First-principles data

DFT-r2SCAN run on rhombohedral BiSb3Se6 (R3m) finished: volume of the unit cell (hexagonal axes, 30 atoms) = 866.1 Å³
vdW-DF3-opt2 run on monoclinic molybdenum pentafluoride (C2/m) finished: volume of the unit cell = 680.6 Å³, number of formula units Z = 8, volume per atom = 14.18 Å³